DFT results

Compound  Method  Separation work [J m⁻²]  Work of adhesion (lesser of the work of separation and twice the metal surface energy) [J m⁻²]  Angle of contact [deg]  Interface spacing [Å]
La (111) in contact with TaC (110)  r²SCAN+rVV10  4.14  1.70  0  2.18